DFT results

According to DFT (r2SCAN), TaMo3 (space group Imma) has an unscreened Drude ħω_p of 6.50 eV, a lowest principal unscreened plasma frequency of 5.58 eV, a lowest plasmon frequency of 11.10 eV, a LSPR quality factor −ε′/ε″ (λ = 633 nm) of 0.08, a solar absorptance of an opaque sample of 35 % and a visible light transmission (VLT) through a 10 nm film of 16 %.
According to DFT (r2SCAN), SrGa3Al (space group I4mm, tetragonal) has an unscreened Drude ħω_p of 4.70 eV, a lowest principal unscreened plasma frequency of 2.80 eV, a lowest plasmon frequency of 12.88 eV, a solar absorptance of an opaque sample of 38 %, a visible light transmission (VLT) through a 10 nm film of 17 % and a width of the hyperbolic frequency range of 0.22 eV.
At the DFT (r2SCAN) level, Li5MgAu6 (space group P2/m, monoclinic) shows an unscreened Drude ħω_p of 7.34 eV, a lowest principal unscreened plasma frequency of 7.07 eV, a lowest plasmon frequency of 7.45 eV, a LSPR quality factor −ε′/ε″ (λ = 633 nm) of 1.4, a solar absorptance of an opaque sample of 19 % and a visible light transmission (VLT) through a 10 nm film of 26 %.
At the DFT (r2SCAN) level, Sc6Sn2As (space group P-62m) shows an unscreened Drude ħω_p of 2.14 eV, a lowest principal unscreened plasma frequency of 1.67 eV, a lowest plasmon frequency of 15.01 eV, a solar absorptance of an opaque sample of 52 %, a visible light transmission (VLT) through a 10 nm film of 32 % and a width of the hyperbolic frequency range of 0.00 eV.
According to DFT (r2SCAN), Mg2Pd8Bi (space group Immm) has an unscreened Drude ħω_p of 4.30 eV, a lowest principal unscreened plasma frequency of 3.83 eV, a LSPR quality factor −ε′/ε″ (λ = 633 nm) of 0.46, a solar absorptance of an opaque sample of 36 %, a visible light transmission (VLT) through a 10 nm film of 29 % and a width of the hyperbolic frequency range of 0.00 eV.
At the DFT (r2SCAN) level, Ti4CuO2 (space group Cmcm) shows an unscreened Drude ħω_p of 3.06 eV, a lowest principal unscreened plasma frequency of 2.70 eV, a lowest plasmon frequency of 14.90 eV, a solar absorptance of an opaque sample of 42 %, a visible light transmission (VLT) through a 10 nm film of 22 % and a width of the hyperbolic frequency range of 0.00 eV.
At the DFT (r2SCAN) level, Mg3RhAl3Ge2 (space group P-62m, hexagonal) shows an unscreened Drude ħω_p of 5.34 eV, a lowest principal unscreened plasma frequency of 5.09 eV, a lowest plasmon frequency of 16.27 eV, a solar absorptance of an opaque sample of 44 %, a visible light transmission (VLT) through a 10 nm film of 21 % and a width of the hyperbolic frequency range of 0.00 eV.
At the DFT (r2SCAN) level, HfZrMnFe (space group F-43m, cubic) shows an unscreened Drude ħω_p of 5.26 eV, a lowest plasmon frequency of 17.40 eV, a solar absorptance of an opaque sample of 43 %, a visible light transmission (VLT) through a 10 nm film of 35 % and an interband ε2 averaged over 800–2500 nm of 24.
At the r2SCAN+rVV10 level, Ba5InI4 (space group I4/m, tetragonal) shows an unscreened Drude ħω_p of 1.83 eV, a lowest principal unscreened plasma frequency of 1.67 eV, a lowest plasmon frequency of 10.03 eV, a solar absorptance of an opaque sample of 66 %, a visible light transmission (VLT) through a 10 nm film of 63 % and a width of the hyperbolic frequency range of 0.00 eV.
At the DFT (r2SCAN) level, SrMg2Ag2Sn2 (space group R-3m) shows an unscreened Drude ħω_p of 3.89 eV, a lowest principal unscreened plasma frequency of 3.14 eV, a lowest plasmon frequency of 11.41 eV, a solar absorptance of an opaque sample of 52 %, a visible light transmission (VLT) through a 10 nm film of 22 % and a width of the hyperbolic frequency range of 0.00 eV.
According to DFT (r2SCAN), Ca2Rh4Sn3 (space group Cmce, orthorhombic) has an unscreened Drude ħω_p of 2.63 eV, a lowest principal unscreened plasma frequency of 2.55 eV, a lowest plasmon frequency of 12.81 eV, a LSPR quality factor −ε′/ε″ (λ = 633 nm) of 0.36, a solar absorptance of an opaque sample of 40 % and a visible light transmission (VLT) through a 10 nm film of 30 %.
At the DFT (r2SCAN) level, MgZr4In (space group Cmmm, orthorhombic) shows an unscreened Drude ħω_p of 3.40 eV, a lowest principal unscreened plasma frequency of 2.58 eV, a lowest plasmon frequency of 14.22 eV, a LSPR quality factor −ε′/ε″ (λ = 633 nm) of 0.01, a solar absorptance of an opaque sample of 41 % and a visible light transmission (VLT) through a 10 nm film of 21 %.